Calculated properties

| crystal | space group | method | remark | result |
|---|---|---|---|---|
| rhombohedral perovskite cesium germanium trichloride | - | rev-vdW-DF2 | - | volume of the conventional unit cell (hexagonal axes) 464.8 Å³; number of formula units Z 3 |
| KNaIn2I2Br2 | P2/m | HSE | - | unit cell volume 310.1 Å³; number of formula units Z 1 |
| Pb4ZnS4Te | I4/m | GGA-PBEsol | - | conventional cell volume (Z = 2) 504.5 Å³ |
| Ca3O12Ti4Y | Im-3m, #229 | r²SCAN+rVV10 | - | unit cell volume 455.2 Å³; number of atoms in the cell 40 |
| AgCa4GeN2 | Amm2, #38 | MACE-MPA-0 (machine-learned potential) | - | conventional cell volume (16 atoms) 325.0 Å³ |
| Mn2Ti7 | C2/m, #12 | r²SCAN | - | unit cell volume (Z = 2) 277.2 Å³ |
| MnFeCo3Ni3 | C2/m | r²SCAN | doubtful | unit-cell volume 178.8 Å³; number of atoms in the cell 16 |
| AlIrO4 | Cmmm, #65 | GGA-PBEsol | - | volume of the conventional unit cell (Z = 2) 117.9 Å³; volume per atom 9.824 Å³ |
| RbAuBr2Cl | I4/mmm | r²SCAN+rVV10 | - | conventional cell volume (20 atoms) 618.0 Å³ |
| Al3As3B2P2 | Imm2, #44 | PET-MAD-S 1.6 (machine-learned potential) | - | unit cell volume (20 atoms) 362.4 Å³ |
| AlBTa | Cmcm, #63 | r²SCAN | - | conventional cell volume 149.3 Å³; number of atoms in the cell 12; volume per atom 12.44 Å³ |
| Zn5S3Se2 | C2 | GGA-PBEsol | - | unit-cell volume 408.1 Å³; number of atoms in the cell 20 |
| Co4Fe5Ni | Cmmm, #65 | PET-OMat-S (machine-learned potential) | - | unit cell volume 229.6 Å³; number of formula units Z 2 |
| stishovite (silica) | P42/mnm, #136 | PET-OMat-S+D3(BJ) (machine-learned potential) | - | unit-cell volume 47.42 Å³; number of formula units Z 2 |
| Ba3Pd2 | Pnnm, #58 | r²SCAN | - | unit-cell volume (20 atoms) 737.2 Å³ |
| Co3Rh2 | I4/mmm | r²SCAN | - | conventional cell volume 123.5 Å³; number of formula units Z 2 |